First-principles data

At the r2SCAN level, Zr3B4 in Immm, no. 71 shows a unit cell volume (14 atoms) of 169.8 Å³. According to r2SCAN, zirconium digermanide (ZrGe2) in Fddd, no. 70 has a unit cell volume of 434.0 Å³ and a number of atoms in the cell of 24. According to PBEsol, Ca4AgO5 in I4/m, no. 87 has a unit cell volume of 266.1 Å³ and a number of atoms in the cell of 20. At the r2SCAN level, inverse perovskite La3InN shows a unit cell volume (5 atoms) of 135.9 Å³. At the AM05 level, Zn3BN3 in P4/mmm, no. 123 shows a unit cell volume of 71.76 Å³, a number of formula units Z of 1 and a volume per atom of 10.25 Å³. At the PBE level, In4GaAlAs5P in Cm, no. 8 shows a unit cell volume (Z = 2) of 647.6 Å³. According to PET-MAD-S 1.6 (machine-learned potential), NbMo3N4 in P2/m, no. 10 has a unit cell volume of 81.68 Å³ and a number of formula units Z of 1. According to PBE, In2Sn5 in C2/m, no. 12 has a unit cell volume (14 atoms) of 393.5 Å³ and a volume per atom of 28.11 Å³. At the r2SCAN+rVV10 level, tin tetrafluoride (SnF4) in I4/mmm, no. 139 shows a unit cell volume (Z = 2) of 126.6 Å³ and a volume per atom of 12.66 Å³. According to LAK, MgCdTe2 in P-4m2, no. 115 has a unit cell volume of 143.9 Å³ and a number of formula units Z of 1. At the r2SCAN+rVV10 level, Ba3Ir2Zn7 in I4/mmm, no. 139 shows a unit cell volume (24 atoms) of 621.6 Å³ and a volume per atom of 25.90 Å³. According to r2SCAN, Sr4CaSi2 in C2/m, no. 12 has a unit cell volume (84 atoms) of 2978 Å³ and a volume per atom of 35.45 Å³. According to PBEsol, Fr4HfTe4 in Fmm2, no. 42 has a unit cell volume of 1838 Å³ and a number of formula units Z of 4. According to RPBE, Ba2HfTe4 in I4/mmm, no. 139 has a unit cell volume (Z = 2) of 557.3 Å³ and a volume per atom of 39.81 Å³. According to r2SCAN+rVV10, SnSi9 in P-1, no. 2 has a unit cell volume (20 atoms) of 424.6 Å³. According to MACE-MPA-0 (machine-learned potential), Zr7W6O30 in P3, no. 143 has a unit cell volume of 627.9 Å³ and a number of atoms in the cell of 43. According to PET-OMat-S (machine-learned potential), Na4AlGaF10 in C2/m, no. 12 has a unit cell volume (32 atoms) of 424.2 Å³. According to r2SCAN+rVV10, C14H12Br2HgN2O4 in C2/c, no. 15 has a unit cell volume (140 atoms) of 1590 Å³. According to r2SCAN, Nb2VAlB8 in P6/mmm, no. 191 has a unit cell volume of 104.4 Å³ and a number of formula units Z of 1. According to r2SCAN, CaLu2AlO in P4/mmm, no. 123 has a unit cell volume (Z = 1) of 99.86 Å³ and a volume per atom of 19.97 Å³. According to PBEsol+D3(BJ)+U, CaZn2GaSi in I4mm, no. 107 has a unit cell volume (10 atoms) of 170.5 Å³ and a volume per atom of 17.05 Å³. At the LDA level, SC16 aluminum arsenide shows a unit cell volume (Z = 8) of 327.2 Å³. According to PBE, Pb3Mg3Sb2WO14 in P321, no. 150 has a unit cell volume (Z = 1) of 366.2 Å³. At the PBEsol level, TaNb4VN6 in P4/mmm, no. 123 shows a unit cell volume of 122.7 Å³ and a number of formula units Z of 1. At the r2SCAN+rVV10 level, Tl3YSb2Te6 in C2/m, no. 12 shows a unit cell volume of 809.8 Å³ and a number of formula units Z of 2. According to optB88-vdW, Y2Pt3Si in R-3m has a unit cell volume (hexagonal axes, Z = 3) of 329.5 Å³ and a volume per atom of 18.30 Å³. According to PBE, GaZn in P-6m2, no. 187 (remark: doubtful: it relaxed to a cell whose proportions differ from the given one's by over 8%) has a unit cell volume (2 atoms) of 34.55 Å³ and a volume per atom of 17.28 Å³. At the PBE level, MnNiBi2 in P-3m1, no. 164 shows a unit cell volume (4 atoms) of 86.89 Å³ and a volume per atom of 21.72 Å³. At the r2SCAN+D3(BJ)-ATM level, HgSe in P42/mnm shows a unit cell volume of 245.7 Å³ and a number of formula units Z of 4. According to PBEsol, Sr2NiPt3Ge4 in P-4m2 has a unit cell volume (10 atoms) of 188.2 Å³. According to optB86b-vdW, Pd2Se3 in Pmmn, no. 59 has a unit cell volume of 236.7 Å³, a number of formula units Z of 2 and a volume per atom of 23.67 Å³. At the r2SCAN+U level, Lu5Fe2O12 in C2, no. 5 shows a unit cell volume of 455.6 Å³ and a number of atoms in the cell of 38.